[r2SCAN] Y2PtCu3Ge4 (space group No. 115): electronic density of states at the Fermi level N(EF) = 0.31 per eV per atom
[r2SCAN] TaMnGe (space group No. 189): electronic density of states at the Fermi level N(EF) = 0.40 per eV per atom
[r2SCAN] Ba2YTiO6 (space group No. 225): electronic density of states at the Fermi level N(EF) = 0.45 per eV per atom
[r2SCAN] Sr2MgAg3Ga4 (space group No. 115): electronic density of states at the Fermi level N(EF) = 0.51 per eV per atom
[r2SCAN] LaRu2C2 (space group No. 70): electronic density of states at the Fermi level N(EF) = 0.51 per eV per atom
[r2SCAN] Ta3Si (space group No. 62): electronic density of states at the Fermi level N(EF) = 0.37 per eV per atom
[r2SCAN] pyrite-type PdSb2: electronic density of states at the Fermi level N(EF) = 0.29 per eV per atom
[r2SCAN] MoNi5Pt6 (space group No. 71): electronic density of states at the Fermi level N(EF) = 0.70 per eV per atom